{"compound": "Ga2IrPtSr", "space_group": "P4/nmm", "method": "DFT (r2SCAN)", "resistivity × MFP, worst axis [×10⁻¹⁶ Ω m²]": 35.9}
{"compound": "Ba3CaGa3", "space_group": "P63/mmc", "method": "DFT (r2SCAN)", "resistivity × MFP, worst axis [×10⁻¹⁶ Ω m²]": 52.2}
{"compound": "Ca4S5Sc", "space_group": "I4/mmm", "method": "DFT (r2SCAN)", "resistivity × MFP, worst axis [×10⁻¹⁶ Ω m²]": 275}
{"compound": "GeHfY", "space_group": "I4/mmm", "method": "DFT (r2SCAN)", "resistivity × MFP, worst axis [×10⁻¹⁶ Ω m²]": 29.6, "transport spin polarisation [%]": 37}
{"compound": "AlCrV2", "space_group": "P4/mmm", "method": "DFT (r2SCAN)", "resistivity × MFP, worst axis [×10⁻¹⁶ Ω m²]": 259}
{"compound": "Hf3CoTe", "space_group": "P21/m", "method": "DFT (r2SCAN)", "resistivity × MFP, worst axis [×10⁻¹⁶ Ω m²]": 32.4}
{"compound": "Ir3Rh5", "space_group": "Pmm2", "method": "DFT (r2SCAN)", "resistivity × MFP, worst axis [×10⁻¹⁶ Ω m²]": 4.91}
{"compound": "AgNNiSr2", "space_group": "P4/mmm", "method": "DFT (r2SCAN)", "resistivity × MFP, worst axis [×10⁻¹⁶ Ω m²]": 31.2, "transport spin polarisation [%]": -28}
{"compound": "LaTiSi", "space_group": "P4/nmm", "method": "DFT (r2SCAN)", "resistivity × MFP, worst axis [×10⁻¹⁶ Ω m²]": 45.1}
{"compound": "Fe3Th7", "space_group": "P6_3mc", "method": "DFT (r2SCAN)", "resistivity × MFP, worst axis [×10⁻¹⁶ Ω m²]": 32.5}
{"compound": "La5Mg4Sn", "space_group": "P4/mmm", "method": "DFT (r2SCAN)", "resistivity × MFP, worst axis [×10⁻¹⁶ Ω m²]": 146, "transport spin polarisation [%]": -3}
{"compound": "HfNbB3", "space_group": "Cmcm", "method": "DFT (r2SCAN)", "resistivity × MFP, worst axis [×10⁻¹⁶ Ω m²]": 25.2}
{"compound": "CuIr2Rh9", "space_group": "P4/mmm", "method": "DFT (r2SCAN)", "resistivity × MFP, worst axis [×10⁻¹⁶ Ω m²]": 10.5}
{"compound": "B2Nb2Ru5Si", "space_group": "P4/mbm", "method": "DFT (r2SCAN)", "resistivity × MFP, worst axis [×10⁻¹⁶ Ω m²]": 56.7}
{"compound": "CaPd5Ge2", "space_group": "Immm", "method": "DFT (r2SCAN)", "resistivity × MFP, worst axis [×10⁻¹⁶ Ω m²]": 29.4}
{"compound": "CGe3Ta5", "space_group": "P6_3/mcm", "method": "DFT (r2SCAN)", "resistivity × MFP, worst axis [×10⁻¹⁶ Ω m²]": 36.4}
{"compound": "Sr2RhP", "space_group": "R3m", "method": "r²SCAN+rVV10", "resistivity × MFP, worst axis [×10⁻¹⁶ Ω m²]": 386}
{"compound": "V3Mo3B4", "space_group": "Amm2", "method": "DFT (r2SCAN)", "resistivity × MFP, worst axis [×10⁻¹⁶ Ω m²]": 14.3}
{"compound": "Ag2GaGeSr", "space_group": "Imm2", "method": "DFT (r2SCAN)", "resistivity × MFP, worst axis [×10⁻¹⁶ Ω m²]": 19.5}
{"compound": "Cu4Nb5Si4", "space_group": "I4/m", "method": "DFT (r2SCAN)", "resistivity × MFP, worst axis [×10⁻¹⁶ Ω m²]": 32.0}
{"compound": "calcium zirconium selenide", "space_group": "P6_3/mmc", "method": "r²SCAN+rVV10", "resistivity × MFP, worst axis [×10⁻¹⁶ Ω m²]": 272}
{"compound": "Y2SnSi", "space_group": "P21/m", "method": "DFT (r2SCAN)", "resistivity × MFP, worst axis [×10⁻¹⁶ Ω m²]": 92.1}
{"compound": "Ca2Ni3PdP4", "space_group": "P-4m2", "method": "DFT (r2SCAN)", "resistivity × MFP, worst axis [×10⁻¹⁶ Ω m²]": 23.6}
{"compound": "Ag2AuBa3", "space_group": "Cmmm", "method": "DFT (r2SCAN)", "resistivity × MFP, worst axis [×10⁻¹⁶ Ω m²]": 14.4}
{"compound": "Ga3Pd2Sr4", "space_group": "C2/m", "method": "DFT (r2SCAN)", "resistivity × MFP, worst axis [×10⁻¹⁶ Ω m²]": 41.1}
{"compound": "Mg4Pd15Sc", "space_group": "P4/mmm", "method": "DFT (r2SCAN)", "resistivity × MFP, worst axis [×10⁻¹⁶ Ω m²]": 12.5}
{"compound": "AuFe2Pd6", "space_group": "C2/m", "method": "DFT (r2SCAN)", "resistivity × MFP, worst axis [×10⁻¹⁶ Ω m²]": 15.6, "transport spin polarisation [%]": 64}
{"compound": "Co2InNNi", "space_group": "P4/mmm", "method": "DFT (r2SCAN)", "resistivity × MFP, worst axis [×10⁻¹⁶ Ω m²]": 26.5, "transport spin polarisation [%]": 38}
{"compound": "Y2MgPt3Si4", "space_group": "P-4m2", "method": "DFT (r2SCAN)", "resistivity × MFP, worst axis [×10⁻¹⁶ Ω m²]": 39.5}
{"compound": "Cu3La2Ni2", "space_group": "C2/m", "method": "DFT (r2SCAN)", "resistivity × MFP, worst axis [×10⁻¹⁶ Ω m²]": 45.7}
{"compound": "MnPt2Cu5", "space_group": "Pbam", "method": "DFT (r2SCAN)", "resistivity × MFP, worst axis [×10⁻¹⁶ Ω m²]": 16.5}
{"compound": "gadolinium polonide", "space_group": "P-6m2", "method": "r²SCAN+rVV10", "resistivity × MFP, worst axis [×10⁻¹⁶ Ω m²]": 132, "transport spin polarisation [%]": 23}